Simulation summary

[r2SCAN] TiNb12Al3 [Pmmm]: calculated band gap = 0.00 eV
[r2SCAN] SrCaCu₄O₄ [I-4m2]: calculated band gap = 1.90 eV
[HSE06] InAlSe₂ [I4/mcm]: calculated band gap = 0.12 eV
[GAM] TaTiC [P31m]: calculated band gap = 0.00 eV
[HSE06] SiICl₂ [C2/m]: calculated band gap = 4.42 eV
[HSE06] ZnAuF6 [R-3]: calculated band gap = 2.14 eV
[r2SCAN] LaMgB₁₂ [P4/mmm]: calculated band gap = 0.00 eV
[HSE06] DyCuSn [P6₃mc] (remark: 4f levels left out): calculated band gap = 0.00 eV
[B3PW91] Na4Al2Sc2Te3Se5 [Cm]: calculated band gap = 1.52 eV
[r2SCAN] Sc₄SiTe [C2/c]: calculated band gap = 0.00 eV
[HSE06] GdCrF₆ [R-3]: calculated band gap = 5.86 eV
[HSE06] SnCd3STe3 [P3m1], +0.8% biaxial strain in the (11-20) plane: calculated band gap = 0.46 eV
[GW (G0W0 from HSE06)] KTlO [C2/m], uniaxial strain ε = -0.8% along [100]: calculated band gap = 2.41 eV
[PBEsol+DMFT] Co₄GeSi [P4/mmm], with the lattice vectors of Pt₄GeSi: calculated band gap = 0.00 eV
[HSE06] C₃H₁₀HgI₃N [P2₁/c]: calculated band gap = 3.12 eV
[HSE06] Fe₄O₂(O₃)(AsO₄)₃(O₂)₂ [Cmm2]: calculated band gap = 2.75 eV